Formula & Space group & Functional & Remark & Direct absorption onset at α = 1 μm⁻¹ [eV] & Calculated blueshift of the absorption onset from the bandgap [eV] & Direct absorption onset at α = 10 μm⁻¹ [eV] & Direct-transition absorption coefficient α(589 nm) [per μm] & Ideal solar conversion efficiency of a 0.5 micron thick PV cell without phonon-assisted absorption [%] \\
\hline
MgSiTeO$_{6}$ & P$\bar{3}$1c & r²SCAN shifted to the HSE06 gap & - & 5.46 & 0.25 & 6.00 & 0.00 & 0.0 \\
C$_{17}$H$_{14}$FeO$_{3}$ & P$\bar{1}$ & r²SCAN+rVV10 shifted to the HSE06 gap & - & 3.30 & 0.05 & 3.36 & 0.00 & 2.0 \\
magnesium phosphate hydroxide & Pnma & r²SCAN shifted to the HSE06 gap & - & 7.52 & 0.50 & 8.53 & 0.00 & 0.0 \\
C$_{2}$H$_{6}$MnO$_{6}$ & P2$_{1}$/c & r²SCAN+U+rVV10 shifted to the HSE06 gap & - & 5.12 & 0.06 & 6.86 & 0.00 & 0.0 \\
Bi$_{2}$S$_{6}$O$_{21}$ & P$\bar{1}$ & r²SCAN+rVV10 shifted to the HSE06 gap & - & 6.11 & 0.08 & 6.40 & 0.00 & 0.0 \\
NaAgTc2O8 & P-3m1 & r²SCAN shifted to the HSE06 gap & - & 3.50 & 0.06 & 3.53 & 0.00 & 1.2 \\
silicon(IV) oxide & C222 & r²SCAN shifted to the HSE06 gap & - & 9.18 & 1.52 & 9.51 & 0.00 & 0.0 \\
C$_{20}$H$_{26}$N$_{4}$O$_{6}$ & P$\bar{1}$ & r²SCAN+rVV10 shifted to the HSE06 gap & - & 4.84 & 0.25 & 5.35 & 0.00 & 0.0 \\
AlAsO4 & I41md & r²SCAN shifted to the HSE06 gap & - & 3.57 & 0.67 & 5.16 & 0.00 & 1.0 \\
C4H16ClN8NpO6 & C2/c & r²SCAN+rVV10 shifted to the HSE06 gap & - & 6.17 & 1.93 & 7.79 & 0.00 & 0.0 \\
HfK$_{2}$Se$_{3}$ & C2/m & r²SCAN+rVV10 shifted to the HSE06 gap & - & 3.09 & 0.26 & 3.16 & 0.00 & 3.3 \\
ZrHgTlF$_{7}$ & Cmcm & r²SCAN shifted to the HSE06 gap & - & 5.61 & 0.19 & 6.02 & 0.00 & 0.0 \\
HfTl$_{2}$Br$_{2}$Cl$_{4}$ & C2/m & r²SCAN+rVV10 shifted to the HSE06 gap & - & 4.69 & 0.22 & 4.91 & 0.00 & 0.0 \\
NpMnKO$_{6}$ & P312 & r²SCAN shifted to the HSE06 gap & - & 2.94 & 0.04 & 3.83 & 0.00 & 4.6 \\
LiN$_{3}$·H$_{2}$O & P6$_{3}$/mcm & r²SCAN shifted to the HSE06 gap & - & 5.55 & 0.54 & 5.60 & 0.00 & 0.0 \\
BaLa8CoSi6O26 & P1 & r²SCAN+U shifted to the HSE06 gap & - & 6.13 & 1.00 & 6.72 & 0.00 & 0.0 \\
SnGe$_{2}$S$_{6}$ & C2/c & r²SCAN+rVV10 shifted to the HSE06 gap & - & 2.92 & 0.10 & 3.24 & 0.00 & 5.4 \\
K$_{2}$Mg(SO$_{4}$)$_{2}$·2H$_{2}$O & P$\bar{1}$ & r²SCAN shifted to the HSE06 gap & - & 8.57 & 1.22 & 9.37 & 0.00 & 0.0 \\
BaCd$_{2}$P$_{2}$O$_{8}$ & R$\bar{3}$ & r²SCAN shifted to the HSE06 gap & - & 5.42 & 0.94 & 6.23 & 0.00 & 0.0 \\
C$_{8}$H$_{8}$NO$_{9}$Pr & P$\bar{1}$ & r²SCAN+rVV10 shifted to the HSE06 gap & 4f levels left out & 3.74 & 0.10 & 3.82 & 0.00 & 0.4 \\
ScK$_{3}$F$_{6}$ & P2$_{1}$/c & r²SCAN shifted to the HSE06 gap & - & 9.23 & 0.23 & 9.49 & 0.00 & 0.0 \\
YZnNpO6 & P-31c & r²SCAN shifted to the HSE06 gap & - & 2.90 & 0.05 & 3.81 & 0.00 & 4.8 \\
NaKI$_{2}$ & R$\bar{3}$m & r²SCAN+rVV10 shifted to the HSE06 gap & - & 4.87 & 0.02 & 5.70 & 0.00 & 0.0 \\
Li8SnO6 & R-3 & r²SCAN shifted to the HSE06 gap & - & 5.96 & 0.05 & 6.33 & 0.00 & 0.0 \\
MnSrBaS$_{3}$ & Pnma & r²SCAN+rVV10 shifted to the HSE06 gap & - & 3.27 & 0.50 & 3.69 & 0.00 & 2.3 \\
RbGaAs2O7 & P-1 & r²SCAN shifted to the HSE06 gap & - & 5.53 & 0.54 & 6.26 & 0.00 & 0.0 \\
yellow-phase rubidium triiodoplumbate & - & r²SCAN+rVV10 shifted to the HSE06 gap & - & 3.23 & 0.10 & 3.85 & 0.00 & 2.5 \\
Y$_{2}$NdRb$_{3}$S$_{6}$ & C2/m & r²SCAN+rVV10 shifted to the HSE06 gap & 4f levels left out & 3.79 & 0.58 & 3.87 & 0.00 & 0.3 \\
LaLi$_{2}$IO$_{6}$ & R$\bar{3}$ & r²SCAN shifted to the HSE06 gap & - & 5.17 & 0.26 & 5.97 & 0.00 & 0.0 \\
Rb$_{2}$SrSe$_{2}$O$_{6}$ & R$\bar{3}$m & r²SCAN shifted to the HSE06 gap & - & 5.78 & 0.06 & 5.91 & 0.00 & 0.0 \\
LaCrWO6 & P-31c & r²SCAN+U shifted to the HSE06 gap & - & 3.90 & 0.20 & 4.00 & 0.00 & 0.1 \\
C$_{12}$H$_{15}$BrN$_{2}$O$_{2}$ & P2$_{1}$/m & r²SCAN+rVV10 shifted to the HSE06 gap & - & 4.18 & 0.00 & 4.19 & 0.00 & 0.0 \\